- Y<sub>12</sub>AuTa<sub>3</sub>O<sub>28</sub> (P2, monoclinic): r2SCANh conventional cell volume 579.0 Å³, number of formula units Z 1
- HgP<sub>2</sub>Cr<sub>2</sub>O<sub>8</sub> (Fddd, orthorhombic): PBE+U unit cell volume (104 atoms) 1341 Å³
- Sc<sub>3</sub>In<sub>3</sub>Sn<sub>2</sub>GeAl<sub>3</sub> (P-1, triclinic): PET-OMat-S (machine-learned potential) cell volume V 253.1 Å³, number of formula units Z 1
- ordered ZnS<sub>0.8</sub>Te<sub>0.2</sub> (I-4m2, tetragonal): r2SCAN meta-GGA cell volume V 424.1 Å³, number of atoms in the cell 20, volume per atom 21.21 Å³
- YInBi2 (P4/mmm): PET-OMat-S (machine-learned potential) cell volume V 120.6 Å³, number of formula units Z 1, volume per atom 30.14 Å³
- BeCu<sub>2</sub>BrCl<sub>3</sub> (Cm, monoclinic): DFT (PBEsol) volume of the unit cell (14 atoms) 283.9 Å³, volume per atom 20.28 Å³
- LaTiO<sub>2</sub>S (P4/mmm, tetragonal): DFT (PBE) unit cell volume 76.82 Å³, number of formula units Z 1, volume per atom 15.36 Å³
- MgCd<sub>2</sub>ZnSe<sub>4</sub> (P-42m, tetragonal): PET-OMat-S (machine-learned potential) volume of the conventional unit cell 219.8 Å³, number of formula units Z 1
- PbBiInCl<sub>6</sub> (P-31c, trigonal): r2SCAN+rVV10 unit cell volume 592.0 Å³, number of formula units Z 2
- Hg<sub>2</sub>Mg<sub>3</sub>ZnSSe<sub>5</sub> (Cm, monoclinic): r2SCAN meta-GGA volume of the unit cell 626.0 Å³, number of atoms in the cell 24, volume per atom 26.08 Å³
- Mg3YPd4 (P4/mmm): OFR2 unit-cell volume 135.7 Å³, number of atoms in the cell 8
- CuAgCdI<sub>4</sub> (C2, monoclinic): r2SCAN meta-GGA unit cell volume (Z = 2) 500.3 Å³
- YPd (Pnma, orthorhombic): PET-OMat-S (machine-learned potential) unit cell volume (Z = 4) 180.3 Å³
- MgCd<sub>2</sub>Se<sub>3</sub> (Cmc2<sub>1</sub>, orthorhombic): r2SCAN+rVV10 unit cell volume (Z = 4) 661.9 Å³
- ordered SnW<sub>0.5</sub>Mo<sub>0.5</sub>S<sub>4</sub> (P3m1, trigonal): r2SCAN+rVV10 unit cell volume 243.1 Å³, number of atoms in the cell 12
- Cs<sub>4</sub>RhO<sub>4</sub> (C2/m, monoclinic): r2SCAN meta-GGA unit-cell volume 443.8 Å³, number of atoms in the cell 18
- NiCuGaAl (F-43m, cubic): HSE06 hybrid DFT unit cell volume (16 atoms) 199.9 Å³, volume per atom 12.49 Å³
- KNaZnO<sub>2</sub> (C2/c, monoclinic): r2SCAN meta-GGA volume of the conventional unit cell (Z = 4) 298.6 Å³
- NaMnFeH<sub>7</sub> (R3m, rhombohedral): DFT (PBE) cell volume V (hexagonal axes) 298.5 Å³, number of formula units Z 3
- Cd<sub>2</sub>SnZn<sub>2</sub>Te<sub>5</sub> (Imm2, orthorhombic): DFT-LDA unit cell volume (20 atoms) 652.9 Å³, volume per atom 32.65 Å³
- germanium telluride (Cmc2<sub>1</sub>, orthorhombic): rev-vdW-DF2 unit cell volume 245.6 Å³, number of formula units Z 4, volume per atom 30.70 Å³
- Ba2ZnO2Cl2 (C2/m): r2SCAN+D3(BJ)-ATM cell volume V 321.3 Å³, number of formula units Z 2
- AgAuCuVTe<sub>4</sub> (P222, orthorhombic): HISS unit cell volume 244.5 Å³, number of atoms in the cell 8
- Ti<sub>4</sub>W (I4/m, tetragonal): HSE06 hybrid DFT volume of the conventional unit cell (10 atoms) 170.2 Å³, volume per atom 17.02 Å³
- MnAu<sub>2</sub> (I4/mmm, tetragonal): DFT (PBEsol) cell volume V 95.94 Å³, number of atoms in the cell 6
- CuAlSe2 (P42/m): r2SCAN+D3(BJ) unit cell volume 198.8 Å³, number of formula units Z 2
- TiGeTe (P4/nmm): HISS unit-cell volume 113.0 Å³, number of atoms in the cell 6
- InGa2AlP4 (I-42m): rVV10 unit-cell volume (16 atoms) 357.7 Å³
- AlB (R-3m, rhombohedral): HSE06 hybrid DFT unit-cell volume (hexagonal axes) 127.6 Å³, number of formula units Z 6, volume per atom 10.63 Å³
- CuIrS<sub>2</sub> (R-3m, rhombohedral): r2SCAN meta-GGA conventional cell volume (hexagonal axes) 220.7 Å³, number of formula units Z 3, volume per atom 18.39 Å³
- Hf<sub>2</sub>Fe<sub>2</sub>Ir<sub>2</sub>TlGa (P-4m2, tetragonal): PET-OMat-S (machine-learned potential) cell volume V 252.5 Å³, number of formula units Z 2, volume per atom 15.78 Å³
- Ta2WMoC4 (Amm2): r2SCAN+SOC cell volume 174.6 Å³, number of atoms in the cell 16